Simulation summary

AlCrAsO6 (space group P-31c); r2SCAN+U; shear modulus 140 GPa; Young's modulus 346 GPa; Poisson ratio 0.24; density 5.06 g/cm³; hydrostatic bulk modulus 217 GPa; universal anisotropy index 0.09
A15 V3Sn; PBE+D3; formation energy -0.09 eV per atom; vs measured: formation enthalpy = -66.9 kJ/mol (cubic, 298 K)
beta-SnS; HSE06 + SOC; undoped Seebeck coefficient (a, 300 K) 696 μV/K; undoped Seebeck coefficient (a, 600 K) 389 μV/K; undoped Seebeck coefficient (a, 900 K) 269 μV/K; undoped Seebeck coefficient (b, 300 K) -843 μV/K; undoped Seebeck coefficient (b, 600 K) -526 μV/K; undoped Seebeck coefficient (b, 900 K) -417 μV/K
rutile GeO2 (space group P4_2/mnm), F-for-O substitution complexed with a Ga-for-Ge substitution; DFT-HSE06; binding energy (positive if they attract) (F_O(+1) + Ga_Ge(-1) → F_O–Ga_Ge(0)) 0.70 eV
K2CuAuC4 (space group P4/mmm), fixed Rb2CuAuC4 cell; HSE06+BSE; binding energy of the lowest direct exciton 0.889 eV; energy of the lowest bright exciton 2.345 eV
C8H12BGaIN4S2 (space group C2/m); r2SCAN+rVV10; mean Bader basin volume (I) 52.3 Å³
rhombohedral magnesium cyanamide (01-12)/rhombohedral sodium lutetium sulfide (0001) junction; r2SCAN+rVV10 with HSE06 band edges; valence offset (film less substrate) -1.92 eV; conduction offset (film less substrate) -0.14 eV
MgAg2Cu (space group I4/mmm); DFT-PBEsol; density of states within about 0.2 eV of the Fermi level 0.294 states/eV per atom; mean Fermi velocity 12.03 10⁵ m/s; shear modulus (Hill average) 32.99 GPa; Young's modulus (Hill average) 89.24 GPa; elastic constant C11 124.8 GPa; elastic constant C12 90.19 GPa
Mg3Nb6O11 (space group P-3m1); HSE06 + SOC; undoped conductivity over relaxation time (600 K) 8.8e-05 ×10¹⁸ per Ω m s; undoped conductivity over relaxation time (900 K) 0.0074 ×10¹⁸ per Ω m s
K5In3F14 (space group P4/mnc); r2SCAN + SOC; valence spin splitting 0.00 meV; valence spin splitting coefficient α 0.00 eV Å; conduction spin splitting 0.00 meV; conduction spin splitting coefficient α 0.00 eV Å
Sr3PtO4 (space group I4/mmm); DFT (LDA) (remark: doubtful: it includes the strain energy of another functional's geometry); formation energy -2.65 eV per atom
AlN, Na-for-Al substitution; r2SCAN with HSE06 band edges (remark: further charges may be stable); emission width at 300 K (electron capture at charge -1) 0.59 eV